First-principles data

At the r²SCAN level, monoclinic Sr$_{2}$P$_{6}$O$_{17}$ (No. 4) shows a unit cell volume (Z = 2) of 665.0 Å³. According to r²SCAN, CaPd2As3P (Imm2) has a cell volume of 304.2 Å³, a number of formula units Z of 2 and a volume per atom of 21.73 Å³. According to r²SCAN, tetragonal Mo$_{2}$TaB$_{2}$ (No. 127) has a unit cell volume (10 atoms) of 117.7 Å³. At the r2SCAN+SOC level, SrCuSi (I41md) shows a unit cell volume (12 atoms) of 265.9 Å³. At the r2SCAN+rVV10 level, triclinic C$_{15}$H$_{15}$F$_{2}$NO$_{3}$ (No. 2) shows a cell volume V of 648.7 Å³, a number of atoms in the cell of 72 and a volume per atom of 9.010 Å³. According to r²SCAN, tetragonal LaAs$_{2}$O$_{4}$I (No. 123) has a cell volume of 133.2 Å³ and a number of atoms in the cell of 8. According to r²SCAN, rock-salt CsF (Fm-3m) has a cell volume V (8 atoms) of 217.6 Å³. According to PET-OMAD-S (machine-learned potential), trigonal Ga$_{6}$PN$_{5}$ (No. 157) has a conventional cell volume of 151.0 Å³ and a number of formula units Z of 1. At the r2SCAN+D4 level, monoclinic CaBa$_{2}$O$_{3}$ (No. 15) shows a unit cell volume of 966.0 Å³ and a number of formula units Z of 8. According to PBEsol, A15 AuTa$_{3}$ has a volume of the unit cell (Z = 2) of 138.5 Å³. At the r²SCAN level, monoclinic VSc$_{2}$Te$_{4}$ (No. 8) shows a conventional cell volume (14 atoms) of 391.2 Å³ and a volume per atom of 27.94 Å³. According to PBEsol, cubic Cu$_{3}$ZnS$_{4}$ (No. 215) has a unit cell volume (Z = 1) of 140.3 Å³. According to revPBE+D3(BJ), zincblende CdTe (No. 216) has a unit cell volume (Z = 4) of 273.2 Å³. At the SevenNet-0 (machine-learned potential) level, CdIn7Sn (Fmm2) shows a unit cell volume (36 atoms) of 984.6 Å³. According to SOGGA, tetragonal SnMgK$_{2}$Te$_{4}$ (No. 121) has a unit-cell volume of 516.8 Å³, a number of formula units Z of 2 and a volume per atom of 32.30 Å³. At the r2SCAN+U+rVV10 level, FeInBr3 (Pnma) shows a unit cell volume of 548.8 Å³ and a number of atoms in the cell of 20. At the rVV10 level, monoclinic SnGe$_{7}$SSe$_{7}$ (No. 6) shows a unit cell volume of 403.2 Å³ and a number of atoms in the cell of 16. According to PBEsol, tetragonal Ir$_{2}$EuSi$_{2}$ (No. 139) has a conventional cell volume of 166.7 Å³ and a number of formula units Z of 2. At the HSE06 level, tetragonal BiIn$_{6}$Ag (No. 123) shows a cell volume of 209.2 Å³, a number of atoms in the cell of 8 and a volume per atom of 26.15 Å³. According to PBEsol, monoclinic ordered AlP$_{0.5}$As$_{0.5}$ (No. 11) has a unit cell volume (8 atoms) of 178.5 Å³. According to r²SCAN, Ca4Zr4Ge7BO28 (P1) has a volume of the unit cell of 578.6 Å³, a number of formula units Z of 1 and a volume per atom of 13.15 Å³. At the PBEsol level, tetragonal NbLuO$_{4}$ (No. 115) shows a volume of the unit cell (6 atoms) of 66.22 Å³. At the r²SCAN level, Hf3O5 (P21/m) shows a volume of the unit cell (Z = 8) of 787.8 Å³ and a volume per atom of 12.31 Å³. At the r²SCAN level, orthorhombic AuAg$_{2}$Pd$_{6}$ (No. 69) shows a volume of the conventional unit cell of 564.1 Å³ and a number of formula units Z of 4. According to r2SCAN+U, orthorhombic MnCuO$_{3}$F (No. 74) has a volume of the unit cell (24 atoms) of 229.2 Å³. According to r²SCAN, orthorhombic Ni$_{2}$Cs$_{3}$O$_{5}$ (No. 65) has a unit-cell volume of 500.2 Å³ and a number of formula units Z of 2. According to PET-OMAD-S (machine-learned potential), orthorhombic Al$_{2}$ScN$_{3}$ (No. 44) has a unit cell volume (Z = 2) of 139.5 Å³. At the EAM (force field) level, cubic W$_{3}$Mo$_{5}$ (No. 229) shows a volume of the unit cell of 253.3 Å³ and a number of formula units Z of 2. At the PET-OMAD-S (machine-learned potential) level, Pt3Se4Te2 (C2/m) (remark: doubtful: it relaxed to a cell whose proportions differ from the given one's by over 8%) shows a unit cell volume (18 atoms) of 387.2 Å³ and a volume per atom of 21.51 Å³. According to PBEsol, tetragonal ordered Ta$_{0.5}$Nb$_{0.5}$Ru (No. 123) has a unit cell volume of 62.21 Å³, a number of atoms in the cell of 4 and a volume per atom of 15.55 Å³. At the r²SCAN level, jacutingaite (Pt$_{2}$HgSe$_{3}$) shows a cell volume (12 atoms) of 258.2 Å³. At the PBEsol level, monoclinic Al$_{4}$Ga$_{3}$InN$_{2}$P$_{6}$ (No. 8) shows a unit cell volume of 597.3 Å³ and a number of formula units Z of 2.